First-principles data

DFT-PBE predicts that GaInAsP [No. 25] has a cell volume V (4 atoms) of 100.1 Å³.
r²SCAN+D3(BJ) gives K2NiF4-type Ca2SiO4 [I4/mmm] a volume of the conventional unit cell (Z = 2) of 146.3 Å³.
vdW-DF3-opt2 predicts that InGe2SCl [P3m1] has a cell volume V (5 atoms) of 131.0 Å³.
GFN1-xTB (tight binding) predicts that TaSi<sub>3</sub>C<sub>4</sub> [No. 156] has a conventional cell volume of 95.41 Å³, a number of formula units Z of 1 and a volume per atom of 11.93 Å³.
DFT-PBE gives TiZrS<sub>4</sub> [No. 11] a unit cell volume of 230.7 Å³ and a number of formula units Z of 2.
MACE-MPA-0 (machine-learned potential) gives TaAsO5 [P4/nmm] a unit cell volume of 187.7 Å³, a number of formula units Z of 2 and a volume per atom of 13.41 Å³.
r²SCAN+SOC predicts that ScZrAg4Ga2 [P-6m2] has a cell volume V of 149.9 Å³, a number of atoms in the cell of 8 and a volume per atom of 18.74 Å³.
rev-vdW-DF2 predicts that W<sub>3</sub>Se<sub>3</sub>S<sub>2</sub>Te [No. 8] has a unit cell volume of 369.4 Å³, a number of atoms in the cell of 18 and a volume per atom of 20.52 Å³.
PET-MAD-S 1.6 (machine-learned potential) gives Ag<sub>5</sub>K<sub>3</sub>F<sub>8</sub> [No. 38] a unit-cell volume (Z = 2) of 508.3 Å³ and a volume per atom of 15.89 Å³.
DFT-r2SCAN predicts that AlZnZr<sub>3</sub> [No. 63] has a unit-cell volume of 400.6 Å³ and a number of atoms in the cell of 20.
r²SCAN+rVV10 predicts that Pb2Bi7Se [R3m] has a unit-cell volume (hexagonal axes) of 1024 Å³ and a number of formula units Z of 3.
r²SCAN+rVV10 predicts that PuNa₂Br₆ [Pnnm] has a unit-cell volume (Z = 2) of 575.1 Å³ and a volume per atom of 31.95 Å³.
DFT-PBEsol predicts that AgZr<sub>4</sub> [No. 12] has a cell volume (Z = 2) of 211.2 Å³ and a volume per atom of 21.12 Å³.
DFT-r2SCAN gives AlIn<sub>7</sub>O<sub>12</sub> [No. 137] a unit cell volume (40 atoms) of 508.4 Å³.
DFT-HSE06 gives NaBaSrO6At [F-43m] a volume of the conventional unit cell (40 atoms) of 592.8 Å³.
r²SCAN+U gives NiNd₂O₄ [I4/mmm] a cell volume (14 atoms) of 180.6 Å³.